Computed values

Compound, Space group, Method, Remark, Result
stishovite (SiO2), P42/mnm, PET-OMAD-S (machine-learned potential), -, cell volume V (6 atoms) 47.17 Å³
delta′-LiAl3, Pm-3m, PBE, -, unit cell volume 65.24 Å³; number of formula units Z 1
Ta2MoPt, Fm-3m, HSE06, -, cell volume (Z = 4) 264.4 Å³
BaMn4O7, P6_3/m, SevenNet-0 (machine-learned potential), not the ground state, unit cell volume (Z = 2) 335.8 Å³
CsNb(PO4)2, C2/m, r2SCAN, -, volume of the conventional unit cell 406.6 Å³; number of atoms in the cell 24; volume per atom 16.94 Å³
GdSBr, P4/nmm, MACE-MPA-0 (machine-learned potential), -, unit-cell volume 145.4 Å³; number of formula units Z 2
FeCoAl2As2, R-3m, PBE, -, "unit cell volume (hexagonal axes, 18 atoms) 270.7 Å³; volume per atom 15.04 Å³"
Ba2Al3Sn, Pmm2, N12, -, unit cell volume (Z = 1) 178.3 Å³; volume per atom 29.72 Å³